Within r2SCAN+U+rVV10, RbVCl3 (P6_3/mmc, #194) is found to have an electron effective mass in the ab plane of 5.2 m_0 and an electron m* (∥ c) of 8.6 m_0.
AlB2N3 (P3m1) (+1% uniaxial strain along [11-20]) was studied in DFT (PBEsol), where its strain energy per atom equals 1.087 meV per atom and its uniaxial stress σ (positive in tension) equals 4.777 GPa.
Sr3Fe2TeO9 (P-3c1, #165) was studied in r2SCAN+U, where its principal component of the electric field gradient at the iron site equals 2.08 ×10²¹ V/m², its (V_xx − V_yy)/V_zz at the Fe site equals 0.00, its principal component of the electric field gradient at the tellurium site equals 0.65 ×10²¹ V/m² and its (V_xx − V_yy)/V_zz at the Te site equals 0.00.
Within r2SCAN meta-GGA, a statistically disordered mixed crystal of SrHf0.375Zr0.625O3 (I4/mcm, #140) (remark: The cell didn't keep the structure that is given, since the atoms of one kind of site moved 0.36 Å together, so its values are those of a distorted form) is found to have a mean Hf–O bond distance in the given structure of 2.08 Å and a mean Zr–O bond distance in the given structure of 2.10 Å.
A Mg_{Al} center in Rb2NaAl6F21 (C2, #5) (site 4c at 0.19 0.72 0.31, in the growth that favours it most) was studied in r2SCAN with HSE06 band edges (remark: further charges may be stable; By its imaginary polar vibration the perfect crystal would distort at 0 K, and these numbers are for the undistorted form), where its ΔH_f (E_F = E_VBM + E_g/2) equals -0.98 eV.
GeVSe3 (P-1, #2) was studied in r2SCAN + SOC, where its magnetic anisotropy constant K equals 0.067 MJ/m³ and its magnetic anisotropy ΔE equals 0.047 meV per magnetic atom.
Zr3SnP (Cmcm) was studied in r2SCAN meta-GGA, where its CIELAB lightness L* equals 74, its redness (a*) equals 2, its CIE 1976 b* coordinate equals 4 and its C*_ab equals 5.
Fe5Co4Si3 (Imm2, #44) was studied in DFT (PBEsol), where its avg. distance from Co to its 8 NNs equals 2.402 Å.
Cs4AuI2Br (P2/m, #10) was studied in r2SCAN+rVV10, where its electron DOS effective mass equals 1.7 m_0, its electron effective density of states (Nc) at 300 K equals 5.4e+19 cm^-3, its ΔE to next CB equals 0.30 eV, its effective mass of holes equals 4.0 m_0, its m_dh* equals 4.3 m_0 and its effective DOS N_v (T = 300 K) equals 2.2e+20 cm^-3.
Within r2SCAN meta-GGA, BaCa2MgSi2O8 (P-3m1) is found to have an E_hull of 18 meV per atom, a cohesive energy per atom of 6.10 eV atom⁻¹ and a crystal density of 4.09 g/cm^3.
Na2Sc2NpS6 (C2/m) was studied in r2SCAN meta-GGA, where its E_hull equals 19 meV per atom, its cohesive energy per atom equals 4.90 eV atom⁻¹, its crystal density equals 3.71 g/cm^3 and its formation energy E_f calculated with spin–orbit coupling (SOC) equals -1.962 eV atom⁻¹.
Within r2SCAN+rVV10, TiP2S6 (100) with a CuMnAs (001) overlayer (remark: this method failed a lab check: work of separation) is found to have an ideal work of separation (W_sep) of 1.61 J/m².